First-principles data

Compound  Space group  Theory  Result
LaIr2  Fd-3m  r2SCAN  unit cell volume 456.2 Å³; number of atoms in the cell 24
Al1 Ru3 Sn1 Y1  P6̄m2  PET-OMat-S (machine-learned potential)  unit cell volume 110.5 Å³; number of formula units Z 1
LiNbO3-type MgSnO₃  -  PBEsol  unit cell volume (hexagonal axes, Z = 6) 335.9 Å³
beta-Cu₂As₂O₇  -  PBEsol  unit cell volume (Z = 2) 274.8 Å³
Hf3MoRu2  P4/mmm  MACE-MPA-0 (machine-learned potential)  unit cell volume (6 atoms) 105.4 Å³
Ga3 La1 Te6  I4/mcm  r2SCAN+rVV10  unit cell volume (40 atoms) 1303 Å³
Be1 Se4 Zn3  R3m  r2SCAN  unit cell volume (hexagonal axes, 24 atoms) 512.7 Å³
Mn1 Ru4 V5  P4/mmm  PBEsol  unit cell volume 127.8 Å³; number of atoms in the cell 10